Simulation summary

hybrid DFT (HSE06) gives KAuPSe3 (C2/m) a cell volume of 687.9 Å³ and a number of formula units Z of 4.

SevenNet-l3i5 (machine-learned potential) predicts that CrBiSe2 (R-3m) has a conventional cell volume (hexagonal axes, Z = 3) of 296.1 Å³.

PET-MAD-S 1.6 (machine-learned potential) predicts that MgLiAgTiSe4 (I-4) has a unit cell volume of 406.2 Å³ and a number of formula units Z of 2.

DFT-PBEsol predicts that Hf3Bi2S3 (P-62m) has a volume of the conventional unit cell (Z = 1) of 186.3 Å³.

r²SCAN0 gives Mg15MnSi8O32 (R-3m) a unit cell volume (hexagonal axes) of 1556 Å³, a number of formula units Z of 3 and a volume per atom of 9.260 Å³.

DFT (r2SCAN) gives Sc3Rh3P2S (P-62m) a volume of the unit cell (Z = 1) of 136.7 Å³.

DFT (r2SCAN) predicts that AgSc5S8 (F-43m) has a unit-cell volume (Z = 4) of 1236 Å³ and a volume per atom of 22.07 Å³.

DFT (r2SCAN) predicts that Y3In5O12 (Ia-3d) has a cell volume V (160 atoms) of 2198 Å³ and a volume per atom of 13.74 Å³.

DFT (r2SCAN) gives Mn2Ni3Pd3 (Pmmm) a unit cell volume (Z = 1) of 104.9 Å³ and a volume per atom of 13.11 Å³.

SevenNet-l3i5 (machine-learned potential) gives TiCo3Al5 (Imm2) (remark: doubtful: it relaxed to a cell whose proportions differ from the given one's by over 8%) a volume of the unit cell of 271.1 Å³, a number of formula units Z of 2 and a volume per atom of 15.06 Å³.

DFT (r2SCAN) gives hexagonal Pd2Ge (P-62m) a cell volume V (9 atoms) of 135.4 Å³.

HSE06+D3 predicts that Cd5(SH)2S3BrCl (Cm) has a unit cell volume of 656.6 Å³, a number of atoms in the cell of 28 and a volume per atom of 23.45 Å³.